Simulation summary

MgVBr4 (space group P2/m) | r2SCAN+D3(BJ)-ATM (remark: other calculations of this phase find no net moment) | magnetic moment: 3.0 μB per formula unit
cubic SnRh₂Sc (space group Fm3̄m) | r²SCAN | total magnetic moment: 0.8 μB per formula unit
CoTcCl6 (space group R-3) | r2SCAN+U | total magnetic moment: 0.00 μB/formula unit
monoclinic Mn₂NbTe₆ (space group C2/m) | r2SCAN+rVV10 (remark: another spin order may be lower) | net magnetic moment: 4.81 μB/formula unit
triclinic Er₃As₅O₁₂ (space group P1) | r²SCAN (remark: 4f moments left out) | magnetic moment: 0.00 μB/formula unit
NaBS2 (space group R-3c) | r2SCAN+rVV10 | total magnetic moment: 0.00 μB per formula unit
IrV3O9 (space group P63/mmc) | r2SCAN+U | net magnetic moment: 0.00 μB per formula unit
tetragonal Pt₅CrP (space group P4/mmm) | r²SCAN | magnetic moment: 3.39 μB/formula unit
rhombohedral Mn₃CrZrHf (space group R3m) | GGA-PBEsol (remark: another spin order may be lower) | net moment: 1.92 μB/formula unit
hexagonal RbPb₄As₃O₁₂ (space group P6₃) | r2SCAN+rVV10 | magnetic moment per formula unit: 0.00 μB
tetragonal Ru₄CrTi₃ (space group P4/mmm) | GGA-PBEsol (remark: other calculations of this phase find no net moment) | total spin moment: 1.86 μB per formula unit
monoclinic Cs₂GeIF₅ (space group P2) | r2SCANh | net moment: 0.00 μB/formula unit